{"formula": "BaSr₃O₄", "sg": "Pm3̄m, no. 221", "xc": "DFT (r2SCAN)", "position of the hole polaron level relative to the valence band edge [eV]": 1.13, "self-trapping energy for holes [eV]": 0.39}
{"formula": "MgGa₂SiN₄", "sg": "I4̄2m, no. 121", "xc": "r2SCAN+rVV10", "position of the hole polaron level relative to the valence band edge [eV]": 0.68, "self-trapping energy for holes [eV]": 0.10}